Simulation summary

According to r2SCAN+rVV10 with HSE06 band edges, Sn₃O₄ (tin oxide) (space group P2₁/c, monoclinic) has a p-type pinning level above the valence band edge of 0.10 eV and an n-type doping limit below the CBM of -0.30 eV.
According to r2SCAN with HSE06 band edges, CaSnO3 (space group R-3) has a p-type pinning level above the valence band edge of 1.74 eV and an n-type doping limit below the CBM of 0.14 eV.